Calculated properties

Compound; Symmetry; Case; Theory; Remark; Substitution energy [eV]
ZnRhTi; P-3m1, trigonal; Nb(Ti) defect, 1 in 12; PBEsol; -; 0.98
Ga5RuY; P4/mmm, tetragonal; Co(Ru) defect, 1 in 4; PBEsol; -; 0.00
Zr10Si7; P-31m, trigonal; As(Si) defect (6-fold site), 1 in 21; r2SCAN; -; -1.44
hexagonal GaYO3; P6_3cm, hexagonal; Rh(Ga) defect, 1 in 6; MACE-MPA-0 (machine-learned potential); -; 4.20
wurtzite-stannite CZGeS; Pmn2_1, orthorhombic; As(S) defect (site 1 of 3), 1 in 16; SOGGA11; doubtful: it includes the strain energy of another functional's geometry; 1.05
Al7Zn4Y3; C2/m, monoclinic; Hg(Zn) defect (9-fold site), 1 in 12; HSE06; -; 0.15
ZnHgCd2Te4; Amm2, orthorhombic; vanadium on the Zn site, 1 in 4; PBEsol; -; 1.46
Sc2Pd2Sn; P4/mbm; Sb substituting for Sn, 1 in 6; HSE06; doubtful; -0.22
Ni6PdPt2; P4_2/mnm, tetragonal; Mn(Pd) defect, 1 in 4; r2SCAN; -; -0.94
SnZn2Pd4Ge; P4/mmm, tetragonal; Li(Zn) defect (8-fold site), 1 in 8; HSE06; -; -0.77
IrGe4; P3_121, trigonal; Mg(Ge) defect (site 2 of 3), 1 in 24; HSE06; -; 0.28
Rh3Cr; Pm-3m, cubic; Ni(Cr) defect, 1 in 8; PBEsol; doubtful; 0.63
ZnCd2SSe2; Cmc2_1, orthorhombic; Mg(Zn) defect, 1 in 6; PBEsol; -; -1.14
Ga7As5Sb2; Cm, monoclinic; Si(Sb) defect (site 1 of 2), 1 in 6; LDA; doubtful: it includes the strain energy of another functional's geometry; 0.41
Au12Ag3Al; P4/mmm; Hg substituting for Au (site 2 of 5), 1 in 24; PBEsol; -; 0.61
USeO5; P2_1/m, monoclinic; S(O) defect (site 1 of 3), 1 in 20; rVV10; -; 2.59